strontium calcium oxide SrCa2O3 (space group No. 139) by r2SCAN meta-GGA → hole self-trapping energy 0.26 eV, energy of the self-trapped hole level above the valence band maximum 1.33 eV
Na6O(SO4)2 (space group No. 225) by r2SCAN+rVV10 → hole self-trapping energy 0.87 eV, energy of the self-trapped hole level above the valence band maximum 1.82 eV
Si2O3Se (space group No. 46) by r2SCAN meta-GGA → hole self-trapping energy 0.60 eV, energy of the self-trapped hole level above the valence band maximum 1.36 eV
HfAs2O5 (space group No. 60) by r2SCAN meta-GGA → hole self-trapping energy 0.14 eV, energy of the self-trapped hole level above the valence band maximum 1.01 eV
SbSe2 (space group C2/m) by r2SCAN+rVV10 (remark: no self-trapped carrier was found) → hole self-trapping energy 0.00 eV
barium magnesium oxide BaMgO2 (space group No. 152) by r2SCAN meta-GGA → hole self-trapping energy 0.54 eV, energy of the self-trapped hole level above the valence band maximum 1.45 eV, STH level depth on oxygen 1.45 eV